Calculated properties

| formula | symmetry | method | electronic permittivity in PBEsol |
|---|---|---|---|
| NaLi₂Cu₃Te₃ | Imm2 | PBEsol, on the structure from HSE06 | 11.33 |
| ordered Cs₀.₅Li₀.₅LuSe₂ | R-3m | PBEsol, on the structure from r²SCAN+rVV10 | 6.5 |